- BaY2O4(001) (space group Pnma), top layer O, then O and Ba, from the bulk band edges: HSE valence band maximum below the vacuum level 5.77 eV